DFT results

HfZr12Al3 [P4/mmm]
functional: r2SCAN meta-GGA
unit cell volume: 345.3 Å³
number of formula units Z: 1

In4NPAs2 [No. 156]
functional: GFN1-xTB (tight binding)
unit-cell volume: 196.7 Å³
number of atoms in the cell: 8

CO2 [P42/mnm]
functional: SevenNet-l3i5 (machine-learned potential)
unit-cell volume (Z = 2): 62.83 Å³
volume per atom: 10.47 Å³

AuGa [No. 62]
functional: r2SCAN meta-GGA
volume of the conventional unit cell (Z = 4): 141.9 Å³